We ran DFT (PBEsol) on Ti2NbSiGe5 (space group C2) and found that its volume is 15.3 Å³/atom.